When fcc tin is calculated with PBE+D2, the unit cell volume (4 atoms) is 118.0 Å³. When ScAlCO (P6$_{3}$mc) is calculated with r2SCAN, the volume of the conventional unit cell is 92.64 Å³, the number of atoms in the cell is 8 and the volume per atom is 11.58 Å³. When Ag4CuCl5 (R3m) is calculated with PET-MAD-S 1.6 (machine-learned potential), the cell volume V (hexagonal axes, Z = 3) is 737.6 Å³. We ran r2SCANh on NaCu2PSe4 (I-42m) and found that its unit cell volume (16 atoms) is 357.2 Å³. We ran r2SCAN on ThCoSi3 (I4mm) and found that its unit cell volume (Z = 2) is 163.2 Å³. We ran r2SCAN+rVV10 on Rb$_{2}$Sc$_{2}$NpTe$_{6}$ (C2/m) and found that its volume of the unit cell is 818.6 Å³ and its number of formula units Z is 2. When rock-salt lead telluride (Fm-3m) is calculated with r2SCAN+rVV10, the volume of the conventional unit cell (Z = 4) is 273.5 Å³. When La2PdZnO6 (R-3) is calculated with MACE-MPA-0+D3(BJ) (machine-learned potential), the unit cell volume (hexagonal axes, Z = 3) is 374.2 Å³. When Al3BNP3 (Cm) is calculated with PBEsol, the cell volume (16 atoms) is 247.8 Å³ and the volume per atom is 15.49 Å³. When sodium bismuth titanate (C2/m) is calculated with CHGNet 0.3.0 (machine-learned potential), the conventional cell volume (20 atoms) is 318.6 Å³. We ran MACE-MPA-0 (machine-learned potential) on wurtzite-derived Mg$_{2}$PN$_{3}$ and found that its cell volume V is 265.1 Å³, its number of atoms in the cell is 24 and its volume per atom is 11.05 Å³. When TiTaCo$_{2}$Ge$_{2}$ (P4mm) is calculated with PBEsol, the unit-cell volume is 82.19 Å³, the number of formula units Z is 1 and the volume per atom is 13.70 Å³. When Li$_{17}$Sr$_{2}$ (C2/m) is calculated with r2SCAN, the volume of the unit cell (38 atoms) is 954.2 Å³. We ran r2SCAN on KCaFe4As4 (P4/mmm) and found that its volume of the unit cell (10 atoms) is 200.2 Å³. We ran rigid-ion Morse (force field) on Mg$_{3}$ZnO$_{4}$ (C2/m) and found that its unit cell volume is 150.5 Å³ and its number of formula units Z is 2. We ran vdW-DF3-opt1 on La$_{4}$PS$_{3}$ (I4/mmm) and found that its unit cell volume (Z = 2) is 405.2 Å³. When cadmium oxide (F-43m) is calculated with WC, the unit cell volume is 128.7 Å³ and the number of atoms in the cell is 8. We ran vdW-DF3-opt2 on tin telluride (Pnma) and found that its cell volume is 254.2 Å³ and its number of atoms in the cell is 8. We ran PBE+U on Fe2AgF6 (P42nm) and found that its cell volume V (18 atoms) is 251.3 Å³. We ran r2SCAN on Y$_{4}$As$_{2}$Se$_{3}$ (P-6m2) and found that its volume of the conventional unit cell (9 atoms) is 250.3 Å³. When SnMoTe4 (P2/m) is calculated with rev-vdW-DF2, the conventional cell volume (6 atoms) is 172.5 Å³. We ran PBEsol on MgGaP$_{2}$C$_{2}$ (Pmm2) and found that its unit-cell volume (Z = 1) is 102.2 Å³. When VCrB$_{4}$ (Pmma) is calculated with r2SCAN, the volume of the conventional unit cell (Z = 2) is 93.65 Å³. When SrTiO3 (R3m) is calculated with PET-OMat-S (machine-learned potential), the cell volume (hexagonal axes) is 185.3 Å³, the number of formula units Z is 3 and the volume per atom is 12.36 Å³. When In$_{2}$CTe (R3m) is calculated with PBE, the volume of the conventional unit cell (hexagonal axes, 12 atoms) is 305.4 Å³ and the volume per atom is 25.45 Å³. When CuGa$_{2}$SiN$_{4}$ (P-6m2) is calculated with PBEsol, the conventional cell volume is 82.33 Å³ and the number of formula units Z is 1. When CsCl-type IrGa (Pm-3m) is calculated with WC, the conventional cell volume (Z = 1) is 27.89 Å³. When WMo$_{2}$S$_{6}$ (Cm) is calculated with PBE+D3(BJ), the cell volume V is 310.3 Å³ and the number of formula units Z is 2. When OsRh (P-6m2) is calculated with r2SCAN, the unit cell volume is 27.68 Å³ and the number of formula units Z is 1. When lanthanum oxynitrate (Pmmn) is calculated with r2SCAN, the volume of the unit cell (12 atoms) is 154.7 Å³. We ran vdW-DF-cx on MgY2O4 (Cmcm) and found that its cell volume V (Z = 4) is 368.3 Å³ and its volume per atom is 13.15 Å³. We ran PBEsol on CsNaZnS$_{2}$ (C2/c) and found that its unit cell volume (Z = 4) is 514.8 Å³.